First-principles data

HSE06 gives HgZn2CdSSe3 in Cm ((001)-plane biaxial strain: +0.75%) a maximum first-shell bond length around zinc of 2.493 Å and an ε⊥ (normal to the (001) plane) of -0.818 %.